First-principles data

compound & space group & system & functional & remark & result \\
\hline
RbNa$_{2}$VO$_{4}$ & I$\bar{4}$2m, No. 121 & - & PBEsol & - & theoretical band gap 3.78 eV \\
AcOBr & P4/nmm & at 600 K & r2SCAN & - & lattice contribution to the thermal conductivity along a within one grain of size 100 nm 2.7 W/m·K; intragranular κ$_{lat}$ along the b axis (grain size 100 nm) 2.7 W/m·K; κ$_{L}$ ∥ c (within one 100 nm grain) 0.64 W/m·K \\
CeCu2Cl6 & R3 & - & r2SCAN+rVV10 & - & NN Cu–Cl separation 2.21 angstrom; NN Ce–Cl separation 2.66 angstrom \\
V$_{6}$O$_{7}$F$_{5}$ & P1, No. 1 & - & r2SCAN+U & - & avg. Bader vol. (V) 7.9 Å3; avg. Bader vol. (O) 12.6 Å3; avg. Bader vol. (F) 11.6 Å3 \\
MgAlGaSnAs$_{4}$ & I$\bar{4}$, No. 82 & at 1 GPa & HISS & - & lowest q = 0 optical phonon frequency ν$_{opt}$ (minus sign if imaginary) 81.22 cm-1 \\
Ba$_{2}$PdCuSb$_{2}$ & P$\bar{6}$m2, No. 187 & - & HSE06 & without LO-TO splitting & highest phonon wavenumber at q = 0 (without LO–TO splitting) 179 cm-1 \\
MnGe & P213 & neutral Mn vacancy, Mn-rich & r2SCAN & - & unrelaxed defect formation energy 1.24 eV; total moment difference (final − initial) 3.7 μ_B \\
amorphous GeSiSbTe (atomic ratio Ge:Si:Sb:Te = 36:17:16:31) & - & - & r2SCAN+rVV10 & a learned potential made the glass & dens. 5.09 g cm⁻³ \\